According to r2SCAN+rVV10, Sr2BiGaS5 (space group Cmc21) has a spontaneous polarisation of 27.5 μC cm⁻², a barrier height for polarisation switching, upper bound of 177 meV per atom, a potential-well depth of the polar phase (upper limit) of 162 meV per atom, an upper limit of the intrinsic coercive field of 107 MV/cm and an energy of the nonpolar reference structure relative to the polar phase of 162 meV per atom.